First-principles data

Formula & Space group & Method & Cell volume V (36 atoms) [Å³] \\
\hline
TaTiCrO$_6$ & Pc & r2SCAN+U & 381.6 \\